Computed values

formula, symmetry, method, result
Ca2NiRh3Ga4, "P-4m2, no. 115", r2SCAN, number of electrons in occupied 3d states per Ni atom 8.9; occupied Ni 3d band center relative to the Fermi level -1.75 eV; number of electrons in occupied 4d states per Rh atom 8.5; occupied Rh 4d band center relative to the Fermi level -2.51 eV; number of electrons in occupied 4s states per Ga atom 1.3; occupied Ga 4s band center relative to the Fermi level -6.86 eV
SrAu5Sb2, "Immm, no. 71", r2SCAN, number of electrons in occupied 5d states per Au atom 9.7; occupied Au 5d band center relative to the Fermi level -4.60 eV; number of electrons in occupied 5s states per Sb atom 1.8; occupied Sb 5s band center relative to the Fermi level -9.70 eV; number of electrons in occupied 5p states per Sb atom 3.8; occupied Sb 5p band center relative to the Fermi level -3.63 eV
Sc2Au17, "R-3m, no. 166", r2SCAN, number of electrons in occupied 3d states per Sc atom 1.7; occupied Sc 3d band center relative to the Fermi level -2.25 eV; number of electrons in occupied 5d states per Au atom 9.7; occupied Au 5d band center relative to the Fermi level -4.40 eV
Ag2MnSiSe4, "I-42m, no. 121", r2SCAN+rVV10, "number of electrons in occupied 4d states per Ag atom 9.8; silver 4d band centre (filled states only, valence band top at zero) -3.36 eV; number of electrons in occupied 3d states per Mn atom 5.3; manganese 3d band centre (filled states only, valence band top at zero) -3.07 eV; number of electrons in occupied 3p states per Si atom 2.2; number of electrons in occupied 4p states per Se atom 4.8"
copper(II) tantalate, "Imm2, no. 44", r2SCAN+U, "number of electrons in occupied 3d states per Cu atom 9.2; copper 3d band centre (filled states only, valence band top at zero) -3.21 eV; number of electrons in occupied 5d states per Ta atom 2.3; tantalum 5d band centre (filled states only, valence band top at zero) -3.77 eV; number of electrons in occupied 2p states per O atom 4.9; oxygen 2p band centre (filled states only, valence band top at zero) -2.47 eV"
NbCoAl, Amm2, r2SCAN, number of electrons in occupied 4d states per Nb atom 4.3; occupied Nb 4d band center relative to the Fermi level -2.07 eV; number of electrons in occupied 3d states per Co atom 7.8; occupied Co 3d band center relative to the Fermi level -2.13 eV; number of electrons in occupied 3p states per Al atom 2.4; occupied Al 3p band center relative to the Fermi level -3.41 eV
C24H32N6O2S4, "P-1, no. 2", r2SCAN+rVV10, "number of electrons in occupied 2p states per N atom 3.1; nitrogen 2p band centre (filled states only, valence band top at zero) -5.16 eV; number of electrons in occupied 3p states per S atom 4.1; sulfur 3p band centre (filled states only, valence band top at zero) -2.18 eV"
RbAuBr2, "R-3m, no. 166", r2SCAN+rVV10, "number of electrons in occupied 4p states per Rb atom 6.0; rubidium 4p band centre (filled states only, valence band top at zero) -9.54 eV; number of electrons in occupied 5d states per Au atom 9.7; gold 5d band centre (filled states only, valence band top at zero) -1.46 eV; number of electrons in occupied 4p states per Br atom 5.6; bromine 4p band centre (filled states only, valence band top at zero) -1.75 eV"
V5As3, "I4/mcm, no. 140", r2SCAN, number of electrons in occupied 3d states per V atom 4.1; occupied V 3d band center relative to the Fermi level -2.03 eV; number of electrons in occupied 4s states per As atom 1.5; occupied As 4s band center relative to the Fermi level -12.71 eV; number of electrons in occupied 4p states per As atom 3.8; occupied As 4p band center relative to the Fermi level -5.06 eV
Rb2WAs2O9, "P-1, no. 2", r2SCAN, "number of electrons in occupied 4p states per As atom 1.2; arsenic 4p band centre (filled states only, valence band top at zero) -4.42 eV; number of electrons in occupied 2p states per O atom 4.9; oxygen 2p band centre (filled states only, valence band top at zero) -2.05 eV"
LaIrGa, P-62m, r2SCAN, number of electrons in occupied 4s states per Ga atom 1.2; occupied Ga 4s band center relative to the Fermi level -6.38 eV; number of electrons in occupied 4p states per Ga atom 2.0; occupied Ga 4p band center relative to the Fermi level -2.96 eV
SrCu2Zn2, "C2/c, no. 15", r2SCAN, number of electrons in occupied 3d states per Cu atom 9.8; occupied Cu 3d band center relative to the Fermi level -3.21 eV; number of electrons in occupied 3d states per Zn atom 10; occupied Zn 3d band center relative to the Fermi level -7.35 eV
Ag2MnGaS4, "I-4, no. 82", r2SCAN, number of electrons in occupied 4d states per Ag atom 9.8; occupied Ag 4d band center relative to the Fermi level -3.39 eV; number of electrons in occupied 3d states per Mn atom 5.3; occupied Mn 3d band center relative to the Fermi level -2.85 eV; number of electrons in occupied 4s states per Ga atom 1.0; occupied Ga 4s band center relative to the Fermi level -8.43 eV
InTi5Se8, "C2/m, no. 12", r2SCAN, number of electrons in occupied 5s states per In atom 1.8; occupied In 5s band center relative to the Fermi level -4.30 eV; number of electrons in occupied 5p states per In atom 0.9; number of electrons in occupied 3d states per Ti atom 2.8; occupied Ti 3d band center relative to the Fermi level -2.65 eV; number of electrons in occupied 4p states per Se atom 4.6
RbCdPuTe3, "Cmcm, no. 63", r2SCAN+rVV10, "number of electrons in occupied 4p states per Rb atom 6.0; rubidium 4p band centre (filled states only, valence band top at zero) -11.58 eV; number of electrons in occupied 4d states per Cd atom 10; cadmium 4d band centre (filled states only, valence band top at zero) -8.95 eV; number of electrons in occupied 6d states per Pu atom 2.2; number of electrons in occupied 5f states per Pu atom 5.4"
Y6Ir2Sn, "Immm, no. 71", r2SCAN, number of electrons in occupied 5p states per Sn atom 3.2; occupied Sn 5p band center relative to the Fermi level -2.39 eV